According to DFT-PBE, bcc Pd has a unit cell volume (2 atoms) of 30.84 Å³.